r2SCAN gives Cl1 F5 Rb2 Tc1 (I4mm) a largest spin moment within a sphere of 1.69 μB.